DFT results

Q: What does HSE06 + SOC give for the Ge<sub>0.96875</sub>Si<sub>0.03125</sub>/Al<sub>0.75</sub>In<sub>0.25</sub>P heterojunction, strained to Ge (110) (remark: this method failed a lab check: barrier for electrons)?
A: The CBM of Al0.75In0.25P relative to Ge0.96875Si0.03125 is -0.0444 eV.

Q: What does HSE06 + SOC give for the Cd<sub>0.625</sub>Zn<sub>0.375</sub>Se/Zn<sub>0.6875</sub>Cd<sub>0.3125</sub>S<sub>0.375</sub>Se<sub>0.25</sub>Te<sub>0.375</sub> heterojunction, strained to InP (001)?
A: The CBM of Zn0.6875Cd0.3125S0.375Se0.25Te0.375 relative to Cd0.625Zn0.375Se is 0.437 eV, the VBM of Cd0.625Zn0.375Se relative to Zn0.6875Cd0.3125S0.375Se0.25Te0.375 is -0.337 eV, the calculated bandgap of Cd0.625Zn0.375Se is 1.62 eV and the calculated bandgap of Zn<sub>0.6875</sub>Cd<sub>0.3125</sub>S<sub>0.375</sub>Se<sub>0.25</sub>Te<sub>0.375</sub> is 1.72 eV.

Q: What does HSE06 + SOC give for GaSb/Al0.4375Ga0.5625Sb on Al0.25Ga0.75Sb(001)?
A: The CBM of Al<sub>0.4375</sub>Ga<sub>0.5625</sub>Sb relative to GaSb is 0.350 eV, the VBM of GaSb relative to Al<sub>0.4375</sub>Ga<sub>0.5625</sub>Sb is 0.213 eV, the calculated bandgap of GaSb is 0.560 eV and the calculated bandgap of Al<sub>0.4375</sub>Ga<sub>0.5625</sub>Sb is 1.12 eV.

Q: What does HSE06 + SOC give for In0.75Ga0.25As0.3125P0.6875/In0.9375Ga0.0625P on GaAs(110)?
A: The CBM of In<sub>0.9375</sub>Ga<sub>0.0625</sub>P relative to In<sub>0.75</sub>Ga<sub>0.25</sub>As<sub>0.3125</sub>P<sub>0.6875</sub> is 0.050 eV, the VBM of In<sub>0.75</sub>Ga<sub>0.25</sub>As<sub>0.3125</sub>P<sub>0.6875</sub> relative to In<sub>0.9375</sub>Ga<sub>0.0625</sub>P is 0.146 eV, the calculated bandgap of In<sub>0.75</sub>Ga<sub>0.25</sub>As<sub>0.3125</sub>P<sub>0.6875</sub> is 1.226 eV and the calculated bandgap of In<sub>0.9375</sub>Ga<sub>0.0625</sub>P is 1.421 eV.

Q: What does HSE06 + SOC give for the In<sub>0.5625</sub>Al<sub>0.4375</sub>As<sub>0.0625</sub>P<sub>0.9375</sub>/In<sub>0.125</sub>Al<sub>0.875</sub>As<sub>0.3125</sub>P<sub>0.6875</sub> heterojunction, strained to GaAs (001)?
A: The CBM of In<sub>0.125</sub>Al<sub>0.875</sub>As<sub>0.3125</sub>P<sub>0.6875</sub> relative to In<sub>0.5625</sub>Al<sub>0.4375</sub>As<sub>0.0625</sub>P<sub>0.9375</sub> is -0.293 eV, the VBM of In<sub>0.5625</sub>Al<sub>0.4375</sub>As<sub>0.0625</sub>P<sub>0.9375</sub> relative to In<sub>0.125</sub>Al<sub>0.875</sub>As<sub>0.3125</sub>P<sub>0.6875</sub> is 0.066 eV, the calculated bandgap of In<sub>0.5625</sub>Al<sub>0.4375</sub>As<sub>0.0625</sub>P<sub>0.9375</sub> is 2.186 eV and the calculated bandgap of In<sub>0.125</sub>Al<sub>0.875</sub>As<sub>0.3125</sub>P<sub>0.6875</sub> is 1.959 eV.

Q: What does HSE06 + SOC give for AlAs0.375P0.625/AlP on Al0.9375Ga0.0625P(001)?
A: The CBM of AlP relative to AlAs<sub>0.375</sub>P<sub>0.625</sub> is -0.031 eV, the VBM of AlAs<sub>0.375</sub>P<sub>0.625</sub> relative to AlP is 0.328 eV, the calculated bandgap of AlAs<sub>0.375</sub>P<sub>0.625</sub> is 1.951 eV and the calculated bandgap of AlP is 2.248 eV.

Q: What does HSE06 + SOC give for the AlSb<sub>0.0625</sub>As<sub>0.9375</sub>/In<sub>0.3125</sub>Al<sub>0.1875</sub>Ga<sub>0.5</sub>As heterojunction, strained to AlP<sub>0.5625</sub>Sb<sub>0.4375</sub> (001)?
A: The CBM of In0.3125Al0.1875Ga0.5As relative to AlSb0.0625As0.9375 is -0.249 eV, the VBM of AlSb0.0625As0.9375 relative to In0.3125Al0.1875Ga0.5As is -0.329 eV, the calculated bandgap of AlSb0.0625As0.9375 is 1.750 eV and the calculated bandgap of In<sub>0.3125</sub>Al<sub>0.1875</sub>Ga<sub>0.5</sub>As is 1.172 eV.

Task: estimate the HSE06 + SOC result for the GaSb<sub>0.75</sub>As<sub>0.25</sub>/AlAs heterojunction, strained to In<sub>0.9375</sub>Al<sub>0.0625</sub>P (110).
Answer: CBM of AlAs relative to GaSb0.75As0.25 0.00134 eV, VBM of GaSb0.75As0.25 relative to AlAs 1.14 eV, calculated bandgap of GaSb0.75As0.25 0.690 eV and calculated bandgap of AlAs 1.83 eV